Computed values

Calculations on Pt<sub>2</sub>CuSn<sub>4</sub> (R-3m, No. 166) with r²SCAN yield a second-order elastic constant C<sub>11</sub> of 143 GPa, a second-order elastic constant C<sub>12</sub> of 88.5 GPa, a second-order elastic constant C<sub>13</sub> of 74.0 GPa, a second-order elastic constant C<sub>33</sub> of 187 GPa, a second-order elastic constant C<sub>44</sub> of 34.9 GPa and a second-order elastic constant C<sub>14</sub> of -1.2 GPa. With r²SCAN, we obtain for Mg<sub>3</sub>AgIn<sub>2</sub> (P4/mmm, No. 123) a second-order elastic constant C<sub>11</sub> of 64.8 GPa, a second-order elastic constant C<sub>12</sub> of 42.4 GPa, a second-order elastic constant C<sub>13</sub> of 51.0 GPa, a second-order elastic constant C<sub>33</sub> of 53.3 GPa, a second-order elastic constant C<sub>44</sub> of 15.9 GPa and a second-order elastic constant C<sub>66</sub> of 26.2 GPa. Calculations on CaNi<sub>2</sub>Ga<sub>3</sub> (Cmcm, No. 63) with r²SCAN yield a second-order elastic constant C<sub>11</sub> of 112 GPa, a second-order elastic constant C<sub>12</sub> of 79.2 GPa, a second-order elastic constant C<sub>13</sub> of 57.5 GPa, a second-order elastic constant C<sub>22</sub> of 174 GPa, a second-order elastic constant C<sub>23</sub> of 72.0 GPa and a second-order elastic constant C<sub>33</sub> of 193 GPa. With r²SCAN, we obtain for SiBPN<sub>4</sub> (R3, No. 146) a second-order elastic constant C<sub>11</sub> of 474 GPa, a second-order elastic constant C<sub>12</sub> of 119 GPa, a second-order elastic constant C<sub>13</sub> of 113 GPa, a second-order elastic constant C<sub>33</sub> of 379 GPa, a second-order elastic constant C<sub>44</sub> of 39.8 GPa and a second-order elastic constant C<sub>14</sub> of -6.6 GPa. Calculations on CsKYb<sub>2</sub>P<sub>2</sub> (P4mm, No. 99) with r2SCAN+rVV10 yield a second-order elastic constant C<sub>11</sub> of 49.9 GPa, a second-order elastic constant C<sub>12</sub> of 8.5 GPa, a second-order elastic constant C<sub>13</sub> of 18.7 GPa, a second-order elastic constant C<sub>33</sub> of 40.5 GPa, a second-order elastic constant C<sub>44</sub> of 3.9 GPa and a second-order elastic constant C<sub>66</sub> of 22.5 GPa. Calculations on MgRhCuAu (Pmmm, No. 47) with r²SCAN yield a second-order elastic constant C<sub>11</sub> of 152 GPa, a second-order elastic constant C<sub>12</sub> of 136 GPa, a second-order elastic constant C<sub>13</sub> of 130 GPa, a second-order elastic constant C<sub>22</sub> of 201 GPa, a second-order elastic constant C<sub>23</sub> of 114 GPa and a second-order elastic constant C<sub>33</sub> of 204 GPa. With r2SCAN+rVV10, we obtain for C<sub>14</sub>H<sub>28</sub>MnN<sub>6</sub>O<sub>4</sub>S<sub>2</sub> (P-1, No. 2) a second-order elastic constant C<sub>11</sub> of 25.2 GPa, a second-order elastic constant C<sub>12</sub> of 13.5 GPa, a second-order elastic constant C<sub>13</sub> of 11.2 GPa, a second-order elastic constant C<sub>22</sub> of 19.9 GPa, a second-order elastic constant C<sub>23</sub> of 10.7 GPa and a second-order elastic constant C<sub>33</sub> of 22.1 GPa. With r²SCAN, we obtain for Sr<sub>2</sub>Pt<sub>3</sub>O<sub>8</sub> (C2/m, No. 12) a second-order elastic constant C<sub>44</sub> of 45.6 GPa, a second-order elastic constant C<sub>55</sub> of 47.8 GPa, a second-order elastic constant C<sub>66</sub> of 21.5 GPa, a second-order elastic constant C<sub>15</sub> of -6.7 GPa, a second-order elastic constant C<sub>25</sub> of -7.8 GPa and a second-order elastic constant C<sub>35</sub> of -8.5 GPa. Calculations on NaGdCoWO<sub>6</sub> (P2<sub>1</sub>, No. 4) with r2SCAN+U yield a second-order elastic constant C<sub>44</sub> of 69.4 GPa, a second-order elastic constant C<sub>55</sub> of 65.5 GPa, a second-order elastic constant C<sub>66</sub> of 64.8 GPa, a second-order elastic constant C<sub>15</sub> of 5.0 GPa, a second-order elastic constant C<sub>25</sub> of -2.5 GPa and a second-order elastic constant C<sub>35</sub> of 9.1 GPa. With r²SCAN, we obtain for Zr3Fe8Al (R3m) a second-order elastic constant C<sub>11</sub> of 255 GPa, a second-order elastic constant C<sub>12</sub> of 89.9 GPa, a second-order elastic constant C<sub>13</sub> of 79.2 GPa, a second-order elastic constant C<sub>33</sub> of 264 GPa, a second-order elastic constant C<sub>44</sub> of 72.4 GPa and a second-order elastic constant C<sub>14</sub> of -13.4 GPa. With r2SCAN+U, we obtain for cobalt pyrophosphate (Co<sub>2</sub>P<sub>2</sub>O<sub>7</sub>) (P-1, No. 2) a second-order elastic constant C<sub>45</sub> of -6.3 GPa, a second-order elastic constant C<sub>46</sub> of -6.4 GPa and a second-order elastic constant C<sub>56</sub> of -13.7 GPa. With r2SCAN+rVV10, we obtain for cadmium selenide (CdSe) (R3m, No. 160) a second-order elastic constant C<sub>11</sub> of 74.4 GPa, a second-order elastic constant C<sub>12</sub> of 46.9 GPa, a second-order elastic constant C<sub>13</sub> of 40.0 GPa, a second-order elastic constant C<sub>33</sub> of 83.3 GPa, a second-order elastic constant C<sub>44</sub> of 12.2 GPa and a second-order elastic constant C<sub>14</sub> of 2.1 GPa. With r2SCAN+U, we obtain for Mg2InMoO6 (P1) a second-order elastic constant C<sub>24</sub> of -8.0 GPa, a second-order elastic constant C<sub>25</sub> of 0.7 GPa, a second-order elastic constant C<sub>26</sub> of -1.6 GPa, a second-order elastic constant C<sub>34</sub> of -0.3 GPa, a second-order elastic constant C<sub>35</sub> of -5.9 GPa and a second-order elastic constant C<sub>36</sub> of 0.9 GPa. With r²SCAN, we obtain for BiB2O4F (P32) a second-order elastic constant C<sub>15</sub> of -7.0 GPa. With r2SCAN+rVV10, we obtain for C<sub>12</sub>H<sub>19</sub>NNiSi (P-1, No. 2) a second-order elastic constant C<sub>11</sub> of 15.5 GPa, a second-order elastic constant C<sub>12</sub> of 9.3 GPa, a second-order elastic constant C<sub>13</sub> of 7.4 GPa, a second-order elastic constant C<sub>22</sub> of 19.6 GPa, a second-order elastic constant C<sub>23</sub> of 6.5 GPa and a second-order elastic constant C<sub>33</sub> of 18.3 GPa. With r²SCAN, we obtain for Rh<sub>2</sub>SnP (Pmmn, No. 59) a second-order elastic constant C<sub>11</sub> of 236 GPa, a second-order elastic constant C<sub>12</sub> of 125 GPa, a second-order elastic constant C<sub>13</sub> of 142 GPa, a second-order elastic constant C<sub>22</sub> of 280 GPa, a second-order elastic constant C<sub>23</sub> of 120 GPa and a second-order elastic constant C<sub>33</sub> of 216 GPa. With r²SCAN, we obtain for Rh<sub>2</sub>SbTe (P-6m2, No. 187) a second-order elastic constant C<sub>11</sub> of 204 GPa, a second-order elastic constant C<sub>12</sub> of 127 GPa, a second-order elastic constant C<sub>13</sub> of 100 GPa, a second-order elastic constant C<sub>33</sub> of 233 GPa and a second-order elastic constant C<sub>44</sub> of 58.3 GPa. Calculations on Gd<sub>6</sub>Co<sub>2</sub>Ga (Immm, No. 71) with r²SCAN yield a second-order elastic constant C<sub>11</sub> of 89.5 GPa, a second-order elastic constant C<sub>12</sub> of 33.5 GPa, a second-order elastic constant C<sub>13</sub> of 36.7 GPa, a second-order elastic constant C<sub>22</sub> of 84.0 GPa, a second-order elastic constant C<sub>23</sub> of 34.7 GPa and a second-order elastic constant C<sub>33</sub> of 68.1 GPa. With r²SCAN, we obtain for MnGa<sub>2</sub>Se<sub>2</sub>S<sub>2</sub> (C2, No. 5) a second-order elastic constant C<sub>11</sub> of 81.4 GPa, a second-order elastic constant C<sub>12</sub> of 36.0 GPa, a second-order elastic constant C<sub>13</sub> of 15.0 GPa, a second-order elastic constant C<sub>22</sub> of 62.1 GPa, a second-order elastic constant C<sub>23</sub> of 34.2 GPa and a second-order elastic constant C<sub>33</sub> of 66.9 GPa. With r²SCAN, we obtain for Mg<sub>3</sub>Nb<sub>2</sub>O<sub>8</sub> (Cmce, No. 64) a second-order elastic constant C<sub>11</sub> of 196 GPa, a second-order elastic constant C<sub>12</sub> of 52.3 GPa, a second-order elastic constant C<sub>13</sub> of 77.3 GPa, a second-order elastic constant C<sub>22</sub> of 206 GPa, a second-order elastic constant C<sub>23</sub> of 76.9 GPa and a second-order elastic constant C<sub>33</sub> of 179 GPa. Calculations on Sr<sub>3</sub>Ga<sub>2</sub>As<sub>4</sub> (C2/m, No. 12) with r2SCAN+rVV10 (remark: elastically unstable) yield a second-order elastic constant C<sub>44</sub> of 1.2 GPa, a second-order elastic constant C<sub>55</sub> of 14.3 GPa, a second-order elastic constant C<sub>66</sub> of 31.7 GPa, a second-order elastic constant C<sub>15</sub> of 9.2 GPa, a second-order elastic constant C<sub>25</sub> of 14.5 GPa and a second-order elastic constant C<sub>35</sub> of 13.0 GPa. With r²SCAN, we obtain for CaPt<sub>3</sub>B (P-6m2, No. 187) a second-order elastic constant C<sub>11</sub> of 366 GPa, a second-order elastic constant C<sub>12</sub> of 138 GPa, a second-order elastic constant C<sub>13</sub> of 87.7 GPa, a second-order elastic constant C<sub>33</sub> of 286 GPa and a second-order elastic constant C<sub>44</sub> of 27.3 GPa. With r2SCAN+rVV10, we obtain for Ga<sub>2</sub>AsSe<sub>4</sub> (P4/nnc, No. 126) a second-order elastic constant C<sub>11</sub> of 59.6 GPa, a second-order elastic constant C<sub>12</sub> of 4.3 GPa, a second-order elastic constant C<sub>13</sub> of 13.8 GPa, a second-order elastic constant C<sub>33</sub> of 101 GPa, a second-order elastic constant C<sub>44</sub> of 19.1 GPa and a second-order elastic constant C<sub>66</sub> of 18.9 GPa. Calculations on Sr2Ag3ZnGa4 (P-4m2) with r²SCAN yield a second-order elastic constant C<sub>11</sub> of 101 GPa, a second-order elastic constant C<sub>12</sub> of 26.7 GPa, a second-order elastic constant C<sub>13</sub> of 52.3 GPa, a second-order elastic constant C<sub>33</sub> of 92.7 GPa, a second-order elastic constant C<sub>44</sub> of 26.8 GPa and a second-order elastic constant C<sub>66</sub> of 18.6 GPa.